- Ti<sub>2</sub>HfC<sub>3</sub> in I4/mmm, No. 139: DFT-PBEsol average volume per atom 10.7 A^3/atom